Calculated properties

We ran r²SCAN+rVV10 on RbCuWS4 (space group P21/m) and found that its electron m* at 20° relative to the a axis is 1.2 mₑ, its effective electron mass at 4° to the [101] direction is 1.5 mₑ and its electron effective mass along [010] is 4.8 mₑ.

When tetragonal Mg4Te3Se (space group No. 115) is calculated with r²SCAN+rVV10, the bulk modulus B is 41 GPa.

When monoclinic ScTe2 (space group No. 12) is calculated with HSE06, the computed band gap is 0.0 eV.

We ran r2SCAN on orthorhombic YPtGe2 (space group No. 63) and found that its formation energy per atom is -0.9 eV per atom.